Simulation summary

| Compound | Space group | Case | Theory | Remark | Result |
|---|---|---|---|---|---|
| TlBrF2 | C2/m | - | r2SCAN+rVV10 | - | hole mass (at 11° from [101]) 1.0 m_e; hole mass (at 16° from [10−1]) 1.8 m_e; hole mass (along b) 17 m_e |
| Y2BiPuO8 | Cmmm | - | r²SCAN | - | net moment 0.00 μB per atom |
| NbMn3Ga2C2 | P3m1 | FM | GGA-PBEsol | - | net moment 0.61 μB per atom |
| Ag2TlBiCl6 | R3 | - | r²SCAN | - | lowest optical phonon at the zone centre (negative if imaginary) 34.13 cm⁻¹; mean electronic relative permittivity 3.967; long-wavelength refractive index (mean over directions) 1.992; birefringence (extraordinary less ordinary index) -0.031 |
| MoAg | R-3m | - | RPA@r2SCAN | - | energy relative to the Pmma structure -3.22 meV/atom |
| FeCoNi3 | Cmcm | - | r²SCAN | - | resistivity times mean free path along worst axis 9.81 ×10⁻¹⁶ Ω m²; spin polarisation of current 72 % |
| Ag4Au7Ga | P-1 | - | r²SCAN | - | states at the Fermi level 0.24 per eV per atom |
| NdEr3S6 | P2_1/m | - | r²SCAN | 4f levels left out | energy above hull 0.0 meV/atom; density 6.01 g/cm³ |